At the r2SCAN level, Na5Er4Si4O16F [I-4] (temp. 300 K) shows a median mean free path of heat carriers of 21 nm, a median v_g of heat-carrying phonons of 2.9 km s⁻¹ and a median lifetime of heat-carrying phonons of 5.5 ps.